DFT results

| formula | space group | case | theory | avg. surface energy γ$_{s}$ [J m⁻²] | isotropic part of the mean tensile surface stress [N/m] |
|---|---|---|---|---|---|
| GaV$_{7}$ | I4/mmm | (1 0 1) surface, V termination above V, V, V, V, V and V and, on the other side, Ga termination above V | r2SCAN | 2.53 | 1.3 |
| SnAgHo | P6$_{3}$mc | (10$\bar{1}$2) surface, a half-occupied layer of Ag termination above Sn and 2 Ho and, on the other side, a half-occupied layer of Ag termination above Sn | r2SCAN | 1.18 | 0.8 |